PtSe<sub>2</sub> (P-3m1) / r2SCAN / ρ<sub>calc</sub> 8.40 g/cm3 / energy relative to the most stable decomposition products -114 meV per atom / crystal binding energy relative to isolated atoms 4.04 eV atom⁻¹ [lab value: density 9.53 g/cm³]
Be<sub>2</sub>AcYbSi<sub>2</sub> (P6<sub>3</sub>/mmc) / r2SCAN / ρ<sub>calc</sub> 6.61 g/cm3 / energy relative to the most stable decomposition products -1 meV per atom / crystal binding energy relative to isolated atoms 4.25 eV atom⁻¹ / total DOS at the Fermi energy 0.87 per eV per atom
Ti<sub>8</sub>Nd<sub>6</sub>O<sub>25</sub> (C2/c) / r2SCAN / ρ<sub>calc</sub> 5.56 g/cm3 / energy relative to the most stable decomposition products 30 meV per atom / total DOS at the Fermi energy 0.00 per eV per atom
InScGa<sub>2</sub>N<sub>4</sub> (R-3m) / PBEsol / ρ<sub>calc</sub> 6.930 g/cm3 / average distance from each atom to its closest neighbor 2.176 Å / cell parameter a 3.123 Å / c 30.24 Å / average of the 6 shortest interatomic distances from the Ga site 2.151 Å
RuNi<sub>3</sub>Li<sub>2</sub>O<sub>8</sub> (Pm) / r2SCAN+U / ρ<sub>calc</sub> 5.21 g/cm3 / energy relative to the most stable decomposition products 79 meV per atom / total DOS at the Fermi energy 0.19 per eV per atom
CrLuF<sub>5</sub> (P4/mmm) / r2SCAN / ρ<sub>calc</sub> 3.81 g/cm3 / energy relative to the most stable decomposition products 115 meV per atom / crystal binding energy relative to isolated atoms 5.32 eV atom⁻¹
SnRh<sub>3</sub>B (Pm-3m) / r2SCAN / ρ<sub>calc</sub> 10.47 g/cm3 / energy relative to the most stable decomposition products 57 meV per atom / crystal binding energy relative to isolated atoms 5.55 eV atom⁻¹ / total DOS at the Fermi energy 0.30 per eV per atom
BeRbB<sub>3</sub>N<sub>4</sub> (Pmm2) / r2SCAN / ρ<sub>calc</sub> 2.35 g/cm3 / energy relative to the most stable decomposition products -86 meV per atom / crystal binding energy relative to isolated atoms 5.94 eV atom⁻¹
Sn<sub>2</sub>Cd<sub>2</sub>LiCs<sub>3</sub> (C2/m) / r2SCAN / ρ<sub>calc</sub> 4.27 g/cm3 / energy relative to the most stable decomposition products 27 meV per atom / crystal binding energy relative to isolated atoms 1.83 eV atom⁻¹
Pb<sub>3</sub>O<sub>4</sub>BF (Pbcm) / r2SCAN+rVV10 / ρ<sub>calc</sub> 8.16 g/cm3 / energy relative to the most stable decomposition products 4 meV per atom / crystal binding energy relative to isolated atoms 5.00 eV atom⁻¹
Ir<sub>2</sub>MgCa<sub>2</sub> (C2/c) / r2SCAN / ρ<sub>calc</sub> 7.47 g/cm3 / crystal binding energy relative to isolated atoms 4.42 eV atom⁻¹ / total DOS at the Fermi energy 0.48 per eV per atom
LiBO2 (Pna21) / r2SCAN / ρ<sub>calc</sub> 2.87 g/cm3 / energy relative to the most stable decomposition products -18 meV per atom [lab value: LiBO2 (P21/c): density 2.18 g/cm³]